Calculations on VFe4Ga [No. 12] with DFT-r2SCAN yield a magnetic moment of 1.34 μB per atom.